First-principles data

DFT-HSE06 run on Li5ThP3 (Cmcm) finished: calculated E_g = 0.6 eV
DFT-r2SCAN run on magnesium germanium nitride (I-42d), evaluated at temperature T = 600 K finished: phonon frequency at which cumulative κ_lat reaches 50% of the total = 105 cm⁻¹, phonon frequency at which cumulative κ_lat reaches 90% of the total = 257 cm⁻¹
r2SCAN+rVV10 run on C10H12N6O4S2 (P-1) finished: electron DOS mass m_de = 4.9 mₑ, N_c at 300 K = 2.7e+20 cm⁻³, CB1–CB2 separation = 0.00 eV, hole density-of-states effective mass = 16 mₑ, effective density of states for holes at T = 300 K = 1.7e+21 cm⁻³, energy separation between the two highest valence bands = 0.20 eV
DFT-r2SCAN run on zincblende zinc(II) sulfide (F-43m), Ti_Zn, substituted fraction x = 1/16 finished: total magnetization of the cell = 2 Bohr magnetons, largest single-site spin moment (m_max) = 1.525 Bohr magnetons
WC run on AuZn4Ga (P4/mmm), Si_Ga, substituted fraction x = 1/4 finished: average DOS within approximately ±0.4 eV of the Fermi level = 0.219 states/eV per atom
r2SCAN with HSE06 band edges run on LaZnSbO (P4/nmm), Fe_Zn finished: donor level (+1/0) above E_v = 0.05 eV, donor level (+1/0) below E_c = 0.53 eV, acceptor level (0/-1) above E_v = 0.48 eV
r2SCAN + SOC run on full-Heusler Ru2TiSi (remark: The undoped crystal's own electrons and holes change the coefficient by 10 μV/K or more up to 10¹⁹ per cm³ at 300 K, up to 10¹⁹ at 600 K and up to 10²⁰ at 900 K, and the second set's often at heavier doping and lower temperature too. Those values hang on the gap, and on giving electrons and holes the same relaxation time. HSE06 gives these bands a gap of 0.71 eV) finished: intrinsic S at T = 300 K (DOS scattering model) = 150 uV/K, intrinsic S at T = 600 K (DOS scattering model) = 106 uV/K, intrinsic S at T = 900 K (DOS scattering model) = 94 uV/K
r2SCAN + SOC run on wurtzite-stannite CZGS (Pmn2_1), holes (remark: The undoped crystal's own electrons and holes change the coefficient by 10 μV/K or more up to 10¹⁸ per cm³ at 900 K, and the second set's often at heavier doping and lower temperature too. Those values hang on the gap, and on giving electrons and holes the same relaxation time. r2SCAN usually makes a gap too narrow. HSE06 gives these bands a gap of 1.77 eV) finished: Seebeck coefficient α for a doping density of 1e+18/cm³ at 300 K = 504 uV/K, Seebeck coefficient α for a doping density of 1e+19/cm³ at 300 K = 309 uV/K, Seebeck coefficient α for a doping density of 1e+20/cm³ at 300 K = 139 uV/K, Seebeck coefficient α for a doping density of 1e+21/cm³ at 300 K = 60 uV/K